Calculated properties

According to r2SCAN+U, orthorhombic La2CoO4 has a volume of the unit cell of 390.0 Å³ and a number of atoms in the cell of 28.
At the GGA-PBEsol level, ordered Hf0.25Zr0.75 (Pmm2) shows a volume of the unit cell (4 atoms) of 89.03 Å³.